Calculated properties

[DFT-PBEsol] LuCuGe [P63mc]: electron-phonon resistivity at 300 K along the direction of highest conductivity = 17.11 μΩ cm, ratio of the resistivity along the least conductive direction to that along the most conductive = 3.16, phonon-limited electrical resistivity at 77 K from the Ziman formula = 3.62 μΩ cm, relative temperature coefficient of the electron-phonon resistivity, d(ln ρ)/dT, at 300 K = 0.36 % per K, Drude transport lifetime τ_tr at T = 300 K = 38.1 fs, ħω_p (PBEsol) = 2.41 eV
[DFT-PBEsol] Na3Ir4Sb4 [I-43m]: electron-phonon resistivity at 300 K along the direction of highest conductivity = 51.59 μΩ cm, ratio of the resistivity along the least conductive direction to that along the most conductive = 1.00, phonon-limited electrical resistivity at 77 K from the Ziman formula = 10.13 μΩ cm, relative temperature coefficient of the electron-phonon resistivity, d(ln ρ)/dT, at 300 K = 0.35 % per K, Drude transport lifetime τ_tr at T = 300 K = 13.5 fs, ħω_p (PBEsol) = 2.65 eV
[DFT-PBEsol] Ta2Si [I4/mcm]: electron-phonon resistivity at 300 K along the direction of highest conductivity = 27.66 μΩ cm, ratio of the resistivity along the least conductive direction to that along the most conductive = 1.64, phonon-limited electrical resistivity at 77 K from the Ziman formula = 6.38 μΩ cm, relative temperature coefficient of the electron-phonon resistivity, d(ln ρ)/dT, at 300 K = 0.36 % per K, Drude transport lifetime τ_tr at T = 300 K = 11.2 fs, ħω_p (PBEsol) = 3.42 eV
[DFT-PBEsol] C15 ScAl2 [Fd-3m]: electron-phonon resistivity at 300 K along the direction of highest conductivity = 18.88 μΩ cm, ratio of the resistivity along the least conductive direction to that along the most conductive = 1.00, phonon-limited electrical resistivity at 77 K from the Ziman formula = 1.84 μΩ cm, relative temperature coefficient of the electron-phonon resistivity, d(ln ρ)/dT, at 300 K = 0.39 % per K, Drude transport lifetime τ_tr at T = 300 K = 16.5 fs, ħω_p (PBEsol) = 3.97 eV
[DFT-PBEsol] LuMgNiIn4 [P4/mmm]: electron-phonon resistivity at 300 K along the direction of highest conductivity = 9.06 μΩ cm, ratio of the resistivity along the least conductive direction to that along the most conductive = 2.12, phonon-limited electrical resistivity at 77 K from the Ziman formula = 2.07 μΩ cm, relative temperature coefficient of the electron-phonon resistivity, d(ln ρ)/dT, at 300 K = 0.35 % per K, Drude transport lifetime τ_tr at T = 300 K = 16.5 fs, ħω_p (PBEsol) = 5.19 eV
[DFT-PBEsol] TiMn2B4 [Immm]: electron-phonon resistivity at 300 K along the direction of highest conductivity = 14.73 μΩ cm, average phonon-limited current spin polarization = 25 %, magnitude of the average transport spin polarization (electron–phonon scattering only) = 25 %, largest phonon-limited transport spin polarisation along any direction = 40 %
[DFT-PBEsol] CsCl-type CaHg [Pm-3m]: electron-phonon resistivity at 300 K along the direction of highest conductivity = 11.09 μΩ cm, ratio of the resistivity along the least conductive direction to that along the most conductive = 1.00, line resistivity at 8 nm linewidth and 300 K (square cross-section) = 17.5 μΩ cm
[DFT-PBEsol] TiTa2B4 [Immm]: electron-phonon resistivity at 300 K along the direction of highest conductivity = 7.54 μΩ cm, ratio of the resistivity along the least conductive direction to that along the most conductive = 1.31, phonon-limited electrical resistivity at 77 K from the Ziman formula = 0.65 μΩ cm, relative temperature coefficient of the electron-phonon resistivity, d(ln ρ)/dT, at 300 K = 0.48 % per K, Drude transport lifetime τ_tr at T = 300 K = 27.8 fs, ħω_p (PBEsol) = 4.48 eV
[DFT-PBEsol] PtTl [P6/mmm]: electron-phonon resistivity at 300 K along the direction of highest conductivity = 5.19 μΩ cm, ratio of the resistivity along the least conductive direction to that along the most conductive = 10.56, phonon-limited electrical resistivity at 77 K from the Ziman formula = 2.93 μΩ cm, relative temperature coefficient of the electron-phonon resistivity, d(ln ρ)/dT, at 300 K = 0.34 % per K, Drude transport lifetime τ_tr at T = 300 K = 13.1 fs, ħω_p (PBEsol) = 5.35 eV
[DFT-PBEsol] Fe3Sn2Ge [P6/mmm]: electron-phonon resistivity at 300 K along the direction of highest conductivity = 9.96 μΩ cm, average phonon-limited current spin polarization = 38 %, magnitude of the average transport spin polarization (electron–phonon scattering only) = 38 %, largest phonon-limited transport spin polarisation along any direction = 50 %
[DFT-PBEsol] AlB2-type VB2 [P6/mmm]: electron-phonon resistivity at 300 K along the direction of highest conductivity = 6.22 μΩ cm, ratio of the resistivity along the least conductive direction to that along the most conductive = 1.34, line resistivity at 8 nm linewidth and 300 K (square cross-section) = 13.8 μΩ cm
[DFT-PBEsol] ThAsTe [I4/mmm]: electron-phonon resistivity at 300 K along the direction of highest conductivity = 51.39 μΩ cm, ratio of the resistivity along the least conductive direction to that along the most conductive = 3.30, phonon-limited electrical resistivity at 77 K from the Ziman formula = 15.35 μΩ cm, relative temperature coefficient of the electron-phonon resistivity, d(ln ρ)/dT, at 300 K = 0.34 % per K, Drude transport lifetime τ_tr at T = 300 K = 5.0 fs, ħω_p (PBEsol) = 3.83 eV
[DFT-PBEsol] BaCo2Ga9 [P6/mmm]: electron-phonon resistivity at 300 K along the direction of highest conductivity = 15.18 μΩ cm, ratio of the resistivity along the least conductive direction to that along the most conductive = 1.82, phonon-limited electrical resistivity at 77 K from the Ziman formula = 3.86 μΩ cm, relative temperature coefficient of the electron-phonon resistivity, d(ln ρ)/dT, at 300 K = 0.36 % per K, Drude transport lifetime τ_tr at T = 300 K = 21.6 fs, ħω_p (PBEsol) = 3.23 eV
[DFT-PBEsol] Hf2CTe [P63/mmc]: electron-phonon resistivity at 300 K along the direction of highest conductivity = 12.29 μΩ cm, ratio of the resistivity along the least conductive direction to that along the most conductive = 1.32, line resistivity at 8 nm linewidth and 300 K (square cross-section) = 37.8 μΩ cm
[DFT-PBEsol] HfZrS [P-6m2]: electron-phonon resistivity at 300 K along the direction of highest conductivity = 34.97 μΩ cm, ratio of the resistivity along the least conductive direction to that along the most conductive = 1.42, phonon-limited electrical resistivity at 77 K from the Ziman formula = 6.75 μΩ cm, relative temperature coefficient of the electron-phonon resistivity, d(ln ρ)/dT, at 300 K = 0.37 % per K, Drude transport lifetime τ_tr at T = 300 K = 13.2 fs, ħω_p (PBEsol) = 2.91 eV
[DFT-PBEsol] MgZr2N3 [I4/mmm]: electron-phonon resistivity at 300 K along the direction of highest conductivity = 15.80 μΩ cm, ratio of the resistivity along the least conductive direction to that along the most conductive = 1.58, line resistivity at 8 nm linewidth and 300 K (square cross-section) = 28.7 μΩ cm